rocksalt stannous selenide; vdW-DF3-opt2; conventional cell volume (8 atoms): 217.4 Å³; volume per atom: 27.18 Å³